Ca2Rh2Al3 (space group C2/m)
functional: r2SCAN
wavelength (dip in reflectance): 580 nm
reflectance (dip in reflectance): 46 %

BaAgAu2Ga (space group I-4m2)
functional: r2SCAN
wavelength (dip in reflectance): 460 nm
reflectance (dip in reflectance): 52 %

LaY2GaC (space group P4/mmm)
functional: r2SCAN
wavelength (dip in reflectance): 400 nm
reflectance (dip in reflectance): 42 %

Sc2Pd3Au4 (space group C2/m)
functional: r2SCAN
wavelength (dip in reflectance): 580 nm
reflectance (dip in reflectance): 47 %

V2MoCr2 (space group R-3m)
functional: r2SCAN
wavelength (dip in reflectance): 430 nm
reflectance (dip in reflectance): 58 %

LaPdPt4 (space group F-43m)
functional: r2SCAN
wavelength (dip in reflectance): 660 nm
reflectance (dip in reflectance): 57 %

LaAg2Bi2 (space group Cmcm)
functional: r2SCAN+rVV10
wavelength (dip in reflectance): 510 nm
reflectance (dip in reflectance): 49 %

BaAgZn2 (space group Cmcm)
functional: r2SCAN
wavelength (dip in reflectance): 470 nm
reflectance (dip in reflectance): 53 %